| Formula | Symmetry | Functional | Remark | Result |
|---|---|---|---|---|
| amorphous Fe55Co22B13Mo10 | - | DFT (r2SCAN) | a learned potential made the glass | specific heat capacity in the harmonic approximation at 100 K 0.225 kJ/(kg K); specific heat capacity in the harmonic approximation at 150 K 0.310 kJ/(kg K); specific heat capacity in the harmonic approximation at 200 K 0.357 kJ/(kg K); specific heat capacity in the harmonic approximation at 250 K 0.386 kJ/(kg K); specific heat capacity in the harmonic approximation at 300 K 0.404 kJ/(kg K); specific heat capacity in the harmonic approximation at 400 K 0.425 kJ/(kg K) |
| film of YPt<sub>3</sub>(100) [Pm-3m] on InSe(0001) [P6<sub>3</sub>/mmc] | - | r2SCAN+rVV10 | - | shortest interatomic distance across the interface 2.43 Å; dipole potential step across the interface -1.00 eV |
| intermetallic HoMn<sub>6</sub>Sn<sub>6</sub> | P6/mmm | DFT (r2SCAN) | - | formation energy -0.19 eV per atom |
| La2Rh4PtAs3 | P-4m2 | DFT (r2SCAN) | - | V/N 18.6 Å3/atom |